NiCoIn [P3m1] / SevenNet-0 (machine-learned potential) / unit cell volume (6 atoms): 83.68 Å³
PdSeO4 [C2/c] / PBE / unit cell volume: 408.5 Å³ / number of atoms in the cell: 24
copper sulfate [P2_1/m, No. 11] / r2SCAN+D4 (remark: not the ground state) / unit cell volume (12 atoms): 148.3 Å³ / volume per atom: 12.36 Å³
NbW3RuC5 [P3m1] / r2SCAN / unit cell volume: 105.1 Å³ / number of atoms in the cell: 10
SrAu2 [P6/mmm, No. 191] / r2SCAN / unit cell volume: 76.35 Å³ / number of formula units Z: 1 / volume per atom: 25.45 Å³
CrFeTe2 [P-3m1, No. 164] / SevenNet-l3i5 (machine-learned potential) / unit cell volume (4 atoms): 81.93 Å³ / volume per atom: 20.48 Å³
PdPtAl3 [P3m1] / r2SCAN / unit cell volume (5 atoms): 79.60 Å³
Hf2RuAl3 [R-3m, No. 166] / HISS / unit cell volume (hexagonal axes, 18 atoms): 298.1 Å³ / volume per atom: 16.56 Å³